Simulation summary

Calculations on monoclinic Zn₃CdO₂Se₂ [C2, no. 5] with r2SCAN meta-GGA yield a formation energy of -1.08 eV/atom.
Calculations on tetragonal HfNb₂VC₄(100) [I4/mmm, no. 139] (thickness t = 11.1 Å) with DFT (PBEsol) yield a work function of 3.74 eV.
Calculations on rhombohedral MoS₂(0001)/trigonal BaMg₂As₂(101̄1) with r²SCAN+rVV10 yield a work of separation of 0.447 J/m², a shortest distance across of 2.74 Å and an interface dipole of 0.751 eV.
With r2SCAN meta-GGA, we obtain for monoclinic Mg₂(AsO₄)F [Cc, no. 9] a bulk modulus of 110 GPa.
Calculations on Si on Cu's site in Cu2SiSeS2 [Imm2] with r²SCAN with HSE06 band edges (remark: further charges may be stable) yield an emission width at 300 K (hole capture at charge 0) of 0.33 eV.
With HSE06 hybrid DFT, we obtain for a sheet of ScSb₃Se₄Te₂ (uniaxially strained in-plane by +3%, normal to a shortest lattice vector, remaining dimensions unchanged) (remark: doubtful) an electron affinity of 4.71 eV.
With r2SCAN meta-GGA, we obtain for monoclinic Ag₂ZnSiO₄(011) [Pc, no. 7] (half a plane of Ag termination above ZnO, from the bulk band edges) a surface electron affinity of 5.32 eV.
With SevenNet-l3i5 (machine-learned potential), we obtain for AlVGe [P4/nmm] a bulk modulus of 142 GPa.
Calculations on hexagonal Mo₂BP [P6₃/mmc, no. 194] with PET-OMAD-S (machine-learned potential) yield a lowest optical phonon at the zone centre (negative if imaginary) of 114.8 cm⁻¹.
With r2SCAN meta-GGA, we obtain for hexagonal HfNbCAs [P6̄m2, no. 187] a mean Bader charge (Hf) of 1.83 e, a mean Bader charge (Nb) of 1.49 e, a mean Bader charge (C) of -2.03 e and a mean Bader charge (As) of -1.29 e.
Calculations on tetragonal TiTa₄W₅ [P4/mmm, no. 123] with EAM (force field) yield a bulk modulus of 233 GPa.
With r2SCAN meta-GGA, we obtain for the (001) surface of Ba2V2Te2O11 [P21/m] (ending in O over V, 2 O, O, BaO and 2 Te, from the bulk band edges) a surface ionization energy of 8.22 eV.
With optB86b-vdW, we obtain for trigonal PdTeSe [P3m1, no. 156] a barrier to sliding of 17.58 meV/Å² and a barrier to sliding, at the harder gap if there are two of 17.58 meV/Å².
With r²SCAN with spin–orbit coupling, we obtain for orthorhombic VO₂ (vanadium dioxide) [Pca2₁, no. 29] an orbital moments (spins along b, V) of -0.025 μB and an orbital moments (spins along a, V) of -0.014 μB.
With r2SCAN meta-GGA, we obtain for monoclinic ZnMoO₄·H₂O [C2/c, no. 15] an electron density of states mass of 1.5 m_e, an effective density of conduction states at 300 K of 4.8e+19 per cm³, a distance to the next conduction band of 0.39 eV, a hole mass of 3.2 m_e, a hole density of states mass of 5.6 m_e and an effective density of valence states at 300 K of 3.3e+20 per cm³.
When ZnGa2Te4 (defect chalcopyrite, I-4) is measured, the band gap is 1.35 eV (298 K, structure assignment uncertain). When ZnGa2Te4 (phase not stated) is measured, the band gap is 1.35 eV (298 K, structure uncertain). Calculations on tetragonal ZnGa₂Te₄ (zinc gallium telluride) [I4̄2m, no. 121] with HSE06 hybrid DFT yield a calculated least direct gap of 1.35 eV, a calculated band gap with spin-orbit coupling of 0.99 eV and a calculated least direct gap with spin-orbit coupling of 1.05 eV.
With r2SCAN meta-GGA, we obtain for Rb5Hf2F13 [C2/m] a mean electron effective mass of 0.60 m_e.
Calculations on triclinic CaY₂MoO₆ [P1, no. 1] with r²SCAN+U and HSE06 yield a highest polar longitudinal frequency of 684 cm-1.
Calculations on monoclinic Ba₃CuOs₂O₉ [C2/m, no. 12] with HSE06 hybrid DFT yield a calculated band gap of 1.62 eV.
Calculations on a neutral As-on-Pd antisite (site 1 of 3) in Ba2Pd4ZnAs3 [P-4m2] (30-atom cell, from the pure elements) with rSCAN (remark: doubtful: it includes the strain energy of another functional's geometry) yield a formation energy of 1.33 eV.
With r2SCAN meta-GGA, we obtain for hexagonal MgTa₂N₃ [P6₃/mcm, no. 193] a sunlight absorbed by an opaque piece of 58 %, a daylight through a 10 nm film of 27 %, a width of hyperbolic range of 0.00 eV and a mean interband ε2 from 800 to 2500 nm of 4.9.
With HSE06 with spin–orbit coupling, we obtain for electrons in tetragonal Zn₅Al₂S₈ [I4̄m2, no. 119] a highest power factor over relaxation time (300 K) of 4.1 ×10¹⁰ W/(m K² s), a highest power factor over relaxation time (600 K) of 15 ×10¹⁰ W/(m K² s) and a highest power factor over relaxation time (900 K) of 32 ×10¹⁰ W/(m K² s).
Calculations on tetragonal Li₄Hg₃Sb [I4/mmm, no. 139] (partner: Mg(0001), face: (1 0 0)) with r²SCAN+rVV10 yield a work of adhesion to Mg(0001) by r2SCAN+rVV10 of 1.08 J/m², a wetting ratio with Mg(0001) by r2SCAN+rVV10 of 0.761 and an energy of the interface with Mg(0001) by r2SCAN+rVV10 of 0.19 J/m².
Calculations on tetragonal LaAgOSe [P4/nmm, no. 129] with r2SCAN meta-GGA yield a rms displacement along one axis at 298 K (Ag) of 0.142 Å, a rms displacement along one axis at 298 K (La) of 0.079 Å, a rms displacement along one axis at 298 K (O) of 0.087 Å and a rms displacement along one axis at 298 K (Se) of 0.099 Å.
Calculations on Cs2NiAuO4 [Fdd2] with r²SCAN+U+rVV10 yield a volume of 24.3 Å³/atom.
With HSE06 hybrid DFT, we obtain for tetragonal Hf₃Ru₂Pd [P4/mmm, no. 123] a calculated band gap of 0.00 eV.
Calculations on orthorhombic BaEu₂ZnO₅ [Pnma, no. 62] with DFT (PBEsol) yield a net magnetic moment of 1.33 μB/atom.
Calculations on orthorhombic LuAlB₄ [Pbam, no. 55] with r2SCAN meta-GGA yield a reflectance (450 nm) of 43 %, a reflectance (550 nm) of 45 %, a reflectance (633 nm) of 49 % and a reflectance (650 nm) of 50 %.
Calculations on a sulfur vacancy in tetragonal Ag₃AsS₄ (silver thioarsenate) [I4̄2m, no. 121] (Δμ at the growth limit of lowest defect ΔHf) with r²SCAN with HSE06 band edges (remark: further charges may be stable) yield a formation energy with Fermi level at valence band top (charge 0) of 0.63 eV.
Calculations on monoclinic NaSr₂WO₆ [P2₁/c, no. 14] with HSE06 hybrid DFT yield a calculated least direct gap of 0.86 eV.
With r²SCAN with spin–orbit coupling, we obtain for BiOS [I4/mmm] (remark: The undoped crystal's own electrons and holes change the coefficient by 10 μV/K or more up to 10¹⁹ per cm³ at 600 K and up to 10²⁰ at 900 K, and the second set's often at heavier doping and lower temperature too. Those values hang on the gap, and on giving electrons and holes the same relaxation time. r2SCAN usually makes a gap too narrow. HSE06 gives these bands a gap of 0.92 eV) a undoped Seebeck coefficient (300 K) of -40 μV/K, a undoped Seebeck coefficient (600 K) of -26 μV/K and a undoped Seebeck coefficient (900 K) of -21 μV/K.
With HSE06 hybrid DFT, we obtain for tetragonal Cs₃GeF₇ [P4/mbm, no. 127] an electronic permittivity of 2.16, a refractive index of 1.47, a birefringence of 0.007, a reflectance below the gap of 0.036 and an electronic polarisability of 14.5 Å³ per formula unit.